monoclinic C13H15ClN2O6 (#4) by r²SCAN+rVV10 -> conduction-band effective mass 4.40 m_0
TlAlSi3O8 (P-1) by r²SCAN -> conduction-band effective mass 1.30 m_0
C18H16FNO2S2 (P-1) by r²SCAN+rVV10 -> conduction-band effective mass 26.00 m_0
Hf2PtS6 (C2/m), at 6 GPa by HSE06+D3(BJ) (remark: doubtful) -> conduction-band effective mass 0.39 m_0
Fr2RbTaTe4 (I-42m) by r²SCAN+rVV10 -> conduction-band effective mass 0.89 m_0
BaSmAgS3 (Cmcm) by r²SCAN+rVV10 -> conduction-band effective mass 0.70 m_0
monoclinic MoLiRbO4 (#9) by r²SCAN -> conduction-band effective mass 10.00 m_0
triclinic C15H14BrNO3 (#2) by r²SCAN+rVV10 -> conduction-band effective mass 7.70 m_0
triclinic ordered KSbS0.5Se1.5 (#1), at p = 2 GPa by r²SCAN -> conduction-band effective mass 0.35 m_0
hexagonal MnRb3H8 (#186) by r²SCAN -> conduction-band effective mass 16.00 m_0
hexagonal ZnSnSeTe (#186) by MS1 (remark: doubtful) -> conduction-band effective mass 0.32 m_0
tetragonal Ga9KCs2 (#119) by r²SCAN -> conduction-band effective mass 0.19 m_0
cubic AlLiK2Cl6 (#225) by r²SCAN -> conduction-band effective mass 0.59 m_0
cubic Pm2Pb2O7 (#227) by r²SCAN -> conduction-band effective mass 0.34 m_0
(C6H10N2)Br2 (P-1) by r²SCAN+rVV10 -> conduction-band effective mass 2.60 m_0
rhombohedral MgSO3 (#148) by r²SCAN -> conduction-band effective mass 7.20 m_0